The (10-14) surface plane of NASICON-type BaTi₄P₆O₂₄ (terminated by Ti₂O₄ over O) was studied in r2SCAN meta-GGA, where its energy of filled surface states above the top of the valence band equals 0.68 eV, its empty surface state depth below EC equals 0.11 eV and its direction-averaged surface stress (tensile positive) equals 0.7 N/m.
Within r2SCAN meta-GGA, cubic Pt₂MgSc (#225) is found to have an average volume of scandium atoms by Bader partitioning of 9.7 Å³, an average volume of magnesium atoms by Bader partitioning of 5.3 Å³ and an average volume of platinum atoms by Bader partitioning of 25.8 Å³.
Positive charge carriers (holes) in monoclinic SnPO₃F (#14) was studied in HSE06+SOC, where its Seebeck coefficient α for a doping density of 1e+18/cm³ at 600 K equals 677 μV K⁻¹, its Seebeck coefficient α for a doping density of 1e+19/cm³ at 600 K equals 479 μV K⁻¹, its Seebeck coefficient α for a doping density of 1e+20/cm³ at 600 K equals 286 μV K⁻¹ and its Seebeck coefficient α for a doping density of 1e+21/cm³ at 600 K equals 115 μV K⁻¹.
An aluminum substitutional on magnesium (AlMg) in double perovskite TiMgLa₂O₆ was studied in r2SCAN with HSE06 band edges (remark: further charges may be stable), where its no-phonon line energy for hole trapping by the defect in charge state 0 equals 4.39 eV, its relaxation energy for hole capture in charge state 0 equals 0.34 eV, its average phonon energy for hole capture in charge state 0 equals 70 meV, its lower bound on the electron–phonon coupling strength (Huang–Rhys S) for hole capture at defect charge 0 equals 4.9, its classical energy barrier for hole capture by multiphonon emission at charge 0 equals 11.90 eV and its Eem (radiative h⁺ capture, initial charge 0) equals 4.04 eV.
Within r2SCAN+rVV10, cubic Sn₃SrCl₈ (#221) is found to have a hull distance of 59 meV/atom, a cohesion energy of 3.49 eV/atom, a density ρ of 3.70 g/cm^3 and a ΔEf with SOC of -1.583 eV/atom.
CsAg3S2 (C2/m) was studied in r2SCAN meta-GGA, where its αe equals 1.18, its polaron binding energy for electrons equals 22 meV, its polaron effective mass m*p (electron) equals 0.32 m_0, its valence-band Fröhlich constant equals 2.68, its polaron binding energy Ep (holes) equals 51 meV and its average energy of the polar longitudinal-optic modes equals 19 meV.
Within HSE06 hybrid DFT, orthorhombic CuSrO₂ (#63) (+1.12% shear strain between [001] and [100]) is found to have a DOS near EF (about ±0.2 eV) of 0.107 states/eV per atom.
Within DFT (PBEsol), orthorhombic Bi₂Li₉Sb (#71) is found to have a bulk modulus K of 31 GPa.